First-principles data

At the PBEsol level, Nb2CrN3 (P-6m2) shows a unit cell volume of 117.5 Å³ and a number of atoms in the cell of 12. According to r²SCAN, NiBe (Pm-3m) has a unit cell volume (2 atoms) of 17.34 Å³. At the r²SCAN level, Li3WO4(OH) (P63mc) shows a unit cell volume of 287.2 Å³, a number of formula units Z of 2 and a volume per atom of 14.36 Å³. At the PBE level, Dy3Ni7Ge4 (Pnnm) shows a unit cell volume (28 atoms) of 433.2 Å³. According to r2SCAN+rVV10, BaAlAs2 (Immm) has a unit cell volume (Z = 4) of 425.9 Å³. According to PBE, Hf2GeO6 (C2/c) has a unit cell volume of 401.8 Å³ and a number of atoms in the cell of 36. According to r2SCAN+rVV10, LaAlI (P-3m1) has a unit cell volume (Z = 2) of 200.9 Å³ and a volume per atom of 33.48 Å³. At the r2SCAN+rVV10 level, Al2Te5 (C2/c) shows a unit cell volume of 3824 Å³, a number of formula units Z of 16 and a volume per atom of 34.14 Å³. At the r2SCAN+rVV10 level, Zn5Se4F2 (I41/amd) shows a unit cell volume of 876.9 Å³, a number of atoms in the cell of 44 and a volume per atom of 19.93 Å³. At the r²SCAN level, ScIrH6 (R-3m) shows a unit cell volume (hexagonal axes) of 182.4 Å³, a number of atoms in the cell of 24 and a volume per atom of 7.600 Å³. According to PBEsol, YIn3N4 (Pm-3m) has a unit cell volume (8 atoms) of 104.7 Å³. At the r²SCAN level, LiTbS2 (R-3m) shows a unit cell volume (hexagonal axes) of 246.8 Å³ and a number of formula units Z of 3. According to revTPSS, ZrWGe (P4/nmm) has a unit cell volume (6 atoms) of 104.4 Å³ and a volume per atom of 17.40 Å³. According to LDA, Ta4RhAl (I422) has a unit cell volume (Z = 2) of 195.8 Å³ and a volume per atom of 16.32 Å³. At the PBEsol level, Mg2CdWSe6 (Imm2) shows a unit cell volume of 595.5 Å³ and a number of formula units Z of 2. According to r2SCAN+rVV10, cobalt monogermanide (Pnma) has a unit cell volume of 101.6 Å³ and a number of formula units Z of 4.